La1 Ni4 Si1(0 0 1) surface (Cmmm, #65), top layer LaNi₂, then Ni₂Si by r2SCAN meta-GGA => WF 3.25 eV
As1 Br1 Cl2 Zn3 (Pm, #6) by r2SCAN meta-GGA => electron effective mass m* 0.25 m₀